Computed values

Formula & Space group & System & Method & Result \\
\hline
Mg$_{2}$GaAl$_{3}$O$_{8}$ & Cm, #8 & - & HSE06 & calculated widest gap near the Fermi level 5.182 eV; calculated gap between filled and empty levels 5.182 eV \\
Fe$_{2}$Ir & P$\bar{3}$m1, #164 & transition: Curie & r2SCAN linear response, Monte Carlo & Curie temperature by linear response 1328 K \\
crystal of SnO grown at anion share 1 and a temperature of 500 °C, with thallium doping of 10^20.2 per cm³ & - & - & VASP (PBEsol) & log10 of the holes per cm³ 20.21; acceptor level 0.0606 eV; log10 of the compensating charge per cm³ 15.28; supersaturation 0.156 eV \\
Na$_{5}$LiAs & P4/nmm, #129 & - & PBE & net moment 0.00 μB per atom \\